DFT results

Crystal; Symmetry; System; Method; ω at 50% κ_ph accumulation [cm-1]; ω at 90% κ_ph accumulation [cm-1]
RbFe2S3; Cmcm; at 300 K; r2SCAN; 73; 189
KCuGaF6; P21/c; at 300 K; r2SCAN; 52; 422
CrSiF6; P-1; at 600 K; r2SCAN+U; 69; 641
ZnGa2O4; Imma; at 600 K; r2SCAN; 67; 193
HgCdO2; C2/m; at 300 K; r2SCAN; 40; 111
BaP8; P-1; at 600 K; r2SCAN; 39; 139
NiIrF6; R-3; at 600 K; r2SCAN+U; 61; 180
M-NdTaO4; -; at 300 K; r2SCAN; 64; 289
MgB2O4; Pbcn; at 600 K; r2SCAN; 303; 924
InAl2N3; Cmc21; at 300 K; r2SCAN; 68; 261
Ba4Se3S; R-3m; at 600 K; r2SCAN+rVV10; 51; 90
Li2CdSiO4; Pnma; at 300 K; r2SCAN; 51; 170
terlinguaite (Hg2OCl); -; at 300 K; r2SCAN; 23; 106
LiBaH3; Pm-3m; at 300 K; r2SCAN; 64; 105
Sr4CoNbO8; Cmmm; at 600 K; r2SCAN+U; 70; 365
BaMnF5; P212121; at 300 K; r2SCAN+U; 43; 136
VSiF6; R-3; at 600 K; r2SCAN+U; 68; 246
BiGaTe; Pm; at 600 K; r2SCAN+rVV10; 27; 73
SrZrTeO6; P312; at 300 K; r2SCAN; 65; 170
Zn3MnSe4; P-43m; at 600 K; r2SCAN; 40; 98
CdVO3; Pnma; at 300 K; r2SCAN+U; 50; 357
CdCl2-type NiCl2; R-3m; at 600 K; r2SCAN+U+rVV10; 89; 163
CrSnO4; P21/c; at 600 K; r2SCAN+U; 87; 260
CuFeCr4Se4S4; F-43m; at 300 K; r2SCAN; 48; 88